Computed values

With HSE06 + spin-orbit coupling, we obtain for holes in Rb4SnO4 (P-1) (remark: The holes are so heavy that they may hop rather than move in bands, which the calculation assumes) a Seebeck coefficient at 600 K and a carrier concentration of 1e+18 cm⁻³ of 788 uV/K, a Seebeck coefficient at 600 K and a carrier concentration of 1e+19 cm⁻³ of 589 uV/K, a Seebeck coefficient at 600 K and a carrier concentration of 1e+20 cm⁻³ of 392 uV/K and a Seebeck coefficient at 600 K and a carrier concentration of 1e+21 cm⁻³ of 198 uV/K.

Calculations on holes in the valence band of monoclinic Bi1 P1 Sr2 Zn1 (No. 11) with HSE06 + spin-orbit coupling yield a Seebeck coefficient at 600 K and a carrier concentration of 1e+18 cm⁻³ of 408 uV/K, a Seebeck coefficient at 600 K and a carrier concentration of 1e+19 cm⁻³ of 222 uV/K and a Seebeck coefficient at 600 K and a carrier concentration of 1e+20 cm⁻³ of 89 uV/K.

With HSE06 + spin-orbit coupling, we obtain for mobile electrons in monoclinic Ag3 O8 P2 Sc1 (No. 12) a Seebeck coefficient at 600 K and a carrier concentration of 1e+18 cm⁻³ of -523 uV/K, a Seebeck coefficient at 600 K and a carrier concentration of 1e+19 cm⁻³ of -327 uV/K, a Seebeck coefficient at 600 K and a carrier concentration of 1e+20 cm⁻³ of -148 uV/K and a Seebeck coefficient at 600 K and a carrier concentration of 1e+21 cm⁻³ of -39 uV/K.

With r2SCAN + spin-orbit coupling, we obtain for electrons in Ag2GeS3 (Imm2) (remark: The undoped crystal's own electrons and holes change the coefficient by 10 μV/K or more up to 10¹⁸ per cm³ at 300 K, up to 10¹⁹ at 600 K and up to 10¹⁹ at 900 K, and the second set's often at heavier doping and lower temperature too. Those values hang on the gap, and on giving electrons and holes the same relaxation time. r2SCAN usually makes a gap too narrow. HSE06 gives these bands a gap of 0.80 eV) a Seebeck coefficient at 600 K and a carrier concentration of 1e+18 cm⁻³ of -120 uV/K, a Seebeck coefficient at 600 K and a carrier concentration of 1e+19 cm⁻³ of -154 uV/K and a Seebeck coefficient at 600 K and a carrier concentration of 1e+20 cm⁻³ of -120 uV/K.

Calculations on holes in the valence band of monoclinic KVO₂(SeO₄)·3H₂O (No. 4) with HSE06 + spin-orbit coupling (remark: The holes are so heavy that they may hop rather than move in bands, which the calculation assumes) yield a Seebeck coefficient at 600 K and a carrier concentration of 1e+18 cm⁻³ of 792 uV/K, a Seebeck coefficient at 600 K and a carrier concentration of 1e+19 cm⁻³ of 594 uV/K, a Seebeck coefficient at 600 K and a carrier concentration of 1e+20 cm⁻³ of 395 uV/K and a Seebeck coefficient at 600 K and a carrier concentration of 1e+21 cm⁻³ of 190 uV/K.

With HSE06 + spin-orbit coupling, we obtain for holes in Tl2GeS3 (P-1) a Seebeck coefficient at 600 K and a carrier concentration of 1e+18 cm⁻³ of 652 uV/K, a Seebeck coefficient at 600 K and a carrier concentration of 1e+19 cm⁻³ of 454 uV/K, a Seebeck coefficient at 600 K and a carrier concentration of 1e+20 cm⁻³ of 262 uV/K and a Seebeck coefficient at 600 K and a carrier concentration of 1e+21 cm⁻³ of 96 uV/K.

Calculations on holes in YScO3 (Ibca) with r2SCAN + spin-orbit coupling yield a Seebeck coefficient at 600 K and a carrier concentration of 1e+18 cm⁻³ of 787 uV/K, a Seebeck coefficient at 600 K and a carrier concentration of 1e+19 cm⁻³ of 589 uV/K, a Seebeck coefficient at 600 K and a carrier concentration of 1e+20 cm⁻³ of 391 uV/K and a Seebeck coefficient at 600 K and a carrier concentration of 1e+21 cm⁻³ of 195 uV/K.

Calculations on holes in LaZr2F11 (Ibam) with HSE06 + spin-orbit coupling (remark: The holes are so heavy that they may hop rather than move in bands, which the calculation assumes) yield a Seebeck coefficient at 600 K and a carrier concentration of 1e+18 cm⁻³ of 812 uV/K, a Seebeck coefficient at 600 K and a carrier concentration of 1e+19 cm⁻³ of 614 uV/K, a Seebeck coefficient at 600 K and a carrier concentration of 1e+20 cm⁻³ of 416 uV/K and a Seebeck coefficient at 600 K and a carrier concentration of 1e+21 cm⁻³ of 221 uV/K.

Calculations on holes in the valence band of orthorhombic Cu1 K2 Se4 Ta1 (No. 70) with HSE06 + spin-orbit coupling yield a Seebeck coefficient at 600 K and a carrier concentration of 1e+18 cm⁻³ of 722 uV/K, a Seebeck coefficient at 600 K and a carrier concentration of 1e+19 cm⁻³ of 523 uV/K, a Seebeck coefficient at 600 K and a carrier concentration of 1e+20 cm⁻³ of 327 uV/K and a Seebeck coefficient at 600 K and a carrier concentration of 1e+21 cm⁻³ of 149 uV/K.

Calculations on mobile electrons in triclinic Br1 F3 Rb1 Sb1 (No. 2) with r2SCAN + spin-orbit coupling yield a Seebeck coefficient at 600 K and a carrier concentration of 1e+18 cm⁻³ of -617 uV/K, a Seebeck coefficient at 600 K and a carrier concentration of 1e+19 cm⁻³ of -420 uV/K, a Seebeck coefficient at 600 K and a carrier concentration of 1e+20 cm⁻³ of -232 uV/K and a Seebeck coefficient at 600 K and a carrier concentration of 1e+21 cm⁻³ of -86 uV/K.

With HSE06 + spin-orbit coupling, we obtain for electrons in TlH2PO3 (Pna21) a Seebeck coefficient at 600 K and a carrier concentration of 1e+18 cm⁻³ of -564 uV/K, a Seebeck coefficient at 600 K and a carrier concentration of 1e+19 cm⁻³ of -367 uV/K, a Seebeck coefficient at 600 K and a carrier concentration of 1e+20 cm⁻³ of -181 uV/K and a Seebeck coefficient at 600 K and a carrier concentration of 1e+21 cm⁻³ of -51 uV/K.

Calculations on holes in SrBiS2F (P4/nmm) with r2SCAN + spin-orbit coupling (remark: The undoped crystal's own electrons and holes change the coefficient by 10 μV/K or more up to 10¹⁸ per cm³ at 600 K and up to 10¹⁹ at 900 K, and the second set's often at heavier doping and lower temperature too. Those values, of which some even have their sign reversed, hang on the gap, and on giving electrons and holes the same relaxation time. r2SCAN usually makes a gap too narrow. HSE06 gives these bands a gap of 0.70 eV) yield a Seebeck coefficient at 600 K and a carrier concentration of 1e+18 cm⁻³ of 188 uV/K, a Seebeck coefficient at 600 K and a carrier concentration of 1e+19 cm⁻³ of 360 uV/K, a Seebeck coefficient at 600 K and a carrier concentration of 1e+20 cm⁻³ of 173 uV/K and a Seebeck coefficient at 600 K and a carrier concentration of 1e+21 cm⁻³ of 50 uV/K.

With r2SCAN + spin-orbit coupling, we obtain for holes in the valence band of rhombohedral C (No. 166) (remark: The undoped crystal's own electrons and holes change the coefficient by 10 μV/K or more up to 10²⁰ per cm³ at 300 K, up to 10²⁰ at 600 K and up to 10²⁰ at 900 K, and the second set's often at heavier doping and lower temperature too. Those values, of which some even have their sign reversed, hang on the overlap, and on giving electrons and holes the same relaxation time. r2SCAN can close a real gap. HSE06 gives these bands no gap) a Seebeck coefficient at 600 K and a carrier concentration of 1e+18 cm⁻³ of -3 uV/K, a Seebeck coefficient at 600 K and a carrier concentration of 1e+19 cm⁻³ of 3 uV/K, a Seebeck coefficient at 600 K and a carrier concentration of 1e+20 cm⁻³ of 50 uV/K and a Seebeck coefficient at 600 K and a carrier concentration of 1e+21 cm⁻³ of 34 uV/K.

With HSE06 + spin-orbit coupling, we obtain for holes in the valence band of orthorhombic Cd1 Se4 Zn3 (No. 38) a Seebeck coefficient at 600 K and a carrier concentration of 1e+18 cm⁻³ of 592 uV/K, a Seebeck coefficient at 600 K and a carrier concentration of 1e+19 cm⁻³ of 396 uV/K, a Seebeck coefficient at 600 K and a carrier concentration of 1e+20 cm⁻³ of 215 uV/K and a Seebeck coefficient at 600 K and a carrier concentration of 1e+21 cm⁻³ of 84 uV/K.

Calculations on holes in the valence band of monoclinic O3 Pd1 Se1 (No. 12) with HSE06 + spin-orbit coupling yield a Seebeck coefficient at 600 K and a carrier concentration of 1e+18 cm⁻³ of 715 uV/K, a Seebeck coefficient at 600 K and a carrier concentration of 1e+19 cm⁻³ of 517 uV/K, a Seebeck coefficient at 600 K and a carrier concentration of 1e+20 cm⁻³ of 319 uV/K and a Seebeck coefficient at 600 K and a carrier concentration of 1e+21 cm⁻³ of 128 uV/K.

Calculations on mobile electrons in monoclinic Ag2 Ba1 S2 Se2 Sn1 (No. 5) with HSE06 + spin-orbit coupling yield a Seebeck coefficient at 600 K and a carrier concentration of 1e+18 cm⁻³ of -428 uV/K, a Seebeck coefficient at 600 K and a carrier concentration of 1e+19 cm⁻³ of -236 uV/K and a Seebeck coefficient at 600 K and a carrier concentration of 1e+20 cm⁻³ of -85 uV/K.

With HSE06 + spin-orbit coupling, we obtain for holes in the valence band of CsCl-type SrS a Seebeck coefficient at 600 K and a carrier concentration of 1e+18 cm⁻³ of 624 uV/K, a Seebeck coefficient at 600 K and a carrier concentration of 1e+19 cm⁻³ of 426 uV/K, a Seebeck coefficient at 600 K and a carrier concentration of 1e+20 cm⁻³ of 235 uV/K and a Seebeck coefficient at 600 K and a carrier concentration of 1e+21 cm⁻³ of 90 uV/K.

With r2SCAN + spin-orbit coupling, we obtain for mobile electrons in hexagonal H1 W1 (No. 194) (remark: The undoped crystal's own electrons and holes change the coefficient by 10 μV/K or more up to 10²¹ per cm³ at 300 K, up to 10²¹ at 600 K and up to 10²¹ at 900 K, and the second set's often at heavier doping and lower temperature too. Those values, of which some even have their sign reversed, hang on the overlap, and on giving electrons and holes the same relaxation time. r2SCAN can close a real gap) a Seebeck coefficient at 600 K and a carrier concentration of 1e+18 cm⁻³ of 2 uV/K, a Seebeck coefficient at 600 K and a carrier concentration of 1e+19 cm⁻³ of 2 uV/K, a Seebeck coefficient at 600 K and a carrier concentration of 1e+20 cm⁻³ of 1 uV/K and a Seebeck coefficient at 600 K and a carrier concentration of 1e+21 cm⁻³ of -1 uV/K.

With r2SCAN + spin-orbit coupling, we obtain for holes in the valence band of cubic Ca1 In2 O4 (No. 227) a Seebeck coefficient at 600 K and a carrier concentration of 1e+18 cm⁻³ of 865 uV/K, a Seebeck coefficient at 600 K and a carrier concentration of 1e+19 cm⁻³ of 667 uV/K, a Seebeck coefficient at 600 K and a carrier concentration of 1e+20 cm⁻³ of 469 uV/K and a Seebeck coefficient at 600 K and a carrier concentration of 1e+21 cm⁻³ of 270 uV/K.

With HSE, we obtain for mobile electrons in hexagonal Au1 Ge1 Pr1 (No. 186) a Seebeck coefficient at 600 K and a carrier concentration of 1e+18 cm⁻³ of -13 uV/K, a Seebeck coefficient at 600 K and a carrier concentration of 1e+19 cm⁻³ of -14 uV/K, a Seebeck coefficient at 600 K and a carrier concentration of 1e+20 cm⁻³ of -16 uV/K and a Seebeck coefficient at 600 K and a carrier concentration of 1e+21 cm⁻³ of -31 uV/K.

With r2SCAN + spin-orbit coupling, we obtain for holes in PbTa2V2O11 (R-3m) a Seebeck coefficient at 600 K and a carrier concentration of 1e+18 cm⁻³ of 763 uV/K, a Seebeck coefficient at 600 K and a carrier concentration of 1e+19 cm⁻³ of 565 uV/K, a Seebeck coefficient at 600 K and a carrier concentration of 1e+20 cm⁻³ of 370 uV/K and a Seebeck coefficient at 600 K and a carrier concentration of 1e+21 cm⁻³ of 191 uV/K.

With HSE06 + spin-orbit coupling, we obtain for holes in the valence band of tetragonal Cd1 O2 Zn1 (No. 115) a Seebeck coefficient at 600 K and a carrier concentration of 1e+18 cm⁻³ of 723 uV/K, a Seebeck coefficient at 600 K and a carrier concentration of 1e+19 cm⁻³ of 526 uV/K, a Seebeck coefficient at 600 K and a carrier concentration of 1e+20 cm⁻³ of 331 uV/K and a Seebeck coefficient at 600 K and a carrier concentration of 1e+21 cm⁻³ of 164 uV/K.

Calculations on mobile electrons in chalcopyrite ZnSiN₂ with r2SCAN + spin-orbit coupling yield a Seebeck coefficient at 600 K and a carrier concentration of 1e+18 cm⁻³ of -499 uV/K, a Seebeck coefficient at 600 K and a carrier concentration of 1e+19 cm⁻³ of -305 uV/K and a Seebeck coefficient at 600 K and a carrier concentration of 1e+20 cm⁻³ of -136 uV/K.

With r2SCAN + spin-orbit coupling, we obtain for holes in BaAg2SiTe3S (Cm) (remark: The undoped crystal's own electrons and holes change the coefficient by 10 μV/K or more up to 10¹⁸ per cm³ at 900 K, and the second set's often at heavier doping and lower temperature too. Those values hang on the gap, and on giving electrons and holes the same relaxation time. r2SCAN usually makes a gap too narrow. HSE06 gives these bands a gap of 1.28 eV) a Seebeck coefficient at 600 K and a carrier concentration of 1e+18 cm⁻³ of 481 uV/K, a Seebeck coefficient at 600 K and a carrier concentration of 1e+19 cm⁻³ of 286 uV/K, a Seebeck coefficient at 600 K and a carrier concentration of 1e+20 cm⁻³ of 122 uV/K and a Seebeck coefficient at 600 K and a carrier concentration of 1e+21 cm⁻³ of 67 uV/K.